r2SCAN run on Y₂CoAl₈ (P4/mmm) finished: elastic stiffness constant C11 = 198 GPa, elastic stiffness constant C12 = 40.3 GPa, elastic stiffness constant C13 = 39.3 GPa, elastic stiffness constant C33 = 199 GPa, elastic stiffness constant C44 = 73.8 GPa, elastic stiffness constant C66 = 73.8 GPa
r2SCAN run on Rh₂CuAl₈ (C2/m) finished: elastic stiffness constant C46 = 12.9 GPa
r2SCAN run on Y3PtSi3 (C2/m) finished: elastic stiffness constant C46 = 10.4 GPa
r2SCAN+rVV10 run on In₃SbTe₂ (Immm) finished: elastic stiffness constant C11 = 87.7 GPa, elastic stiffness constant C12 = 26.5 GPa, elastic stiffness constant C13 = 43.9 GPa, elastic stiffness constant C22 = 111 GPa, elastic stiffness constant C23 = 29.1 GPa, elastic stiffness constant C33 = 84.7 GPa
r2SCAN+rVV10 run on Ba₂Cu₂HfSe₅ (C2/m) finished: elastic stiffness constant C11 = 77.2 GPa, elastic stiffness constant C12 = 39.4 GPa, elastic stiffness constant C13 = 42.7 GPa, elastic stiffness constant C22 = 115 GPa, elastic stiffness constant C23 = 23.6 GPa, elastic stiffness constant C33 = 80.7 GPa
r2SCAN+rVV10 run on C₁₂H₉ClN₂O₄ (P-1) finished: elastic stiffness constant C24 = 1.4 GPa, elastic stiffness constant C25 = -1.2 GPa, elastic stiffness constant C26 = 0.7 GPa, elastic stiffness constant C34 = 9.0 GPa, elastic stiffness constant C35 = 4.5 GPa, elastic stiffness constant C36 = -1.0 GPa
r2SCAN run on MnFe₃B₄ (Pm) finished: elastic stiffness constant C46 = 0.4 GPa
r2SCAN run on CaMgAg (Pnma) finished: elastic stiffness constant C11 = 61.8 GPa, elastic stiffness constant C12 = 36.3 GPa, elastic stiffness constant C13 = 25.4 GPa, elastic stiffness constant C22 = 53.7 GPa, elastic stiffness constant C23 = 39.3 GPa, elastic stiffness constant C33 = 60.1 GPa
r2SCAN run on MgMn₃C (P4mm) finished: elastic stiffness constant C11 = 199 GPa, elastic stiffness constant C12 = 50.5 GPa, elastic stiffness constant C13 = 37.8 GPa, elastic stiffness constant C33 = 195 GPa, elastic stiffness constant C44 = 72.6 GPa, elastic stiffness constant C66 = 66.4 GPa
r2SCAN run on CaLa₂PdIn₃Ge₂ (Amm2) finished: elastic stiffness constant C44 = 29.7 GPa, elastic stiffness constant C55 = 55.4 GPa, elastic stiffness constant C66 = 51.7 GPa
r2SCAN+U run on Ba₂MnZrO₆ (Fm-3m) finished: elastic stiffness constant C11 = 316 GPa, elastic stiffness constant C12 = 97.2 GPa, elastic stiffness constant C44 = 112 GPa
r2SCAN+rVV10 run on MgGaAlTe₂Se₂ (P1) finished: elastic stiffness constant C24 = -7.0 GPa, elastic stiffness constant C25 = 2.0 GPa, elastic stiffness constant C26 = 1.1 GPa, elastic stiffness constant C34 = -5.9 GPa, elastic stiffness constant C35 = 0.1 GPa, elastic stiffness constant C36 = -0.3 GPa
r2SCAN run on ZrTiMn2 (P4/mmm) finished: elastic stiffness constant C11 = 107 GPa, elastic stiffness constant C12 = 56.1 GPa, elastic stiffness constant C13 = 66.9 GPa, elastic stiffness constant C33 = 106 GPa, elastic stiffness constant C44 = 42.4 GPa, elastic stiffness constant C66 = 52.2 GPa
r2SCAN+rVV10 run on Y5GeSe5 (C2/m) finished: elastic stiffness constant C11 = 126 GPa, elastic stiffness constant C12 = 21.7 GPa, elastic stiffness constant C13 = 38.3 GPa, elastic stiffness constant C22 = 180 GPa, elastic stiffness constant C23 = 22.1 GPa, elastic stiffness constant C33 = 136 GPa
r2SCAN+U run on Sr₂YCu₂MnO₇ (Ima2) finished: elastic stiffness constant C44 = 69.3 GPa, elastic stiffness constant C55 = 51.3 GPa, elastic stiffness constant C66 = 51.1 GPa
r2SCAN run on Ba₂YGaO₅ (P2₁/c) finished: elastic stiffness constant C46 = 0.9 GPa
r2SCAN+rVV10 run on C₁₀H₁₁NO₈Zn (P2₁) finished: elastic stiffness constant C11 = 51.9 GPa, elastic stiffness constant C12 = 23.4 GPa, elastic stiffness constant C13 = 35.1 GPa, elastic stiffness constant C22 = 40.9 GPa, elastic stiffness constant C23 = 21.7 GPa, elastic stiffness constant C33 = 66.1 GPa
r2SCAN+U run on MgMn₂F₆ (R-3) finished: elastic stiffness constant C15 = 4.8 GPa
r2SCAN run on Hf₂FeGa (P4/mmm) finished: elastic stiffness constant C11 = 207 GPa, elastic stiffness constant C12 = 95.5 GPa, elastic stiffness constant C13 = 101 GPa, elastic stiffness constant C33 = 197 GPa, elastic stiffness constant C44 = 63.9 GPa, elastic stiffness constant C66 = 54.1 GPa
r2SCAN run on Sr₄LaIn₅ (P4/mmm) finished: elastic stiffness constant C11 = 47.7 GPa, elastic stiffness constant C12 = 27.3 GPa, elastic stiffness constant C13 = 26.7 GPa, elastic stiffness constant C33 = 47.6 GPa, elastic stiffness constant C44 = 32.3 GPa, elastic stiffness constant C66 = 34.0 GPa
r2SCAN+rVV10 run on C₁₂H₂₆Cl₂N₂O₂ (P-1) finished: elastic stiffness constant C44 = 10.4 GPa, elastic stiffness constant C55 = 6.5 GPa, elastic stiffness constant C66 = 10.7 GPa, elastic stiffness constant C14 = 0.6 GPa, elastic stiffness constant C15 = -1.3 GPa, elastic stiffness constant C16 = -5.9 GPa
r2SCAN+rVV10 run on Y₄PTeSe₂ (P2/m) finished: elastic stiffness constant C44 = 65.2 GPa, elastic stiffness constant C55 = 61.0 GPa, elastic stiffness constant C66 = 50.0 GPa, elastic stiffness constant C15 = -21.8 GPa, elastic stiffness constant C25 = 23.8 GPa, elastic stiffness constant C35 = 1.9 GPa
r2SCAN run on Cu4AuSn (F-43m) finished: elastic stiffness constant C11 = 167 GPa, elastic stiffness constant C12 = 114 GPa, elastic stiffness constant C44 = 38.5 GPa
r2SCAN run on BaZn₂GaSn (I4mm) finished: elastic stiffness constant C11 = 89.2 GPa, elastic stiffness constant C12 = 27.3 GPa, elastic stiffness constant C13 = 36.2 GPa, elastic stiffness constant C33 = 79.1 GPa, elastic stiffness constant C44 = 30.1 GPa, elastic stiffness constant C66 = 30.3 GPa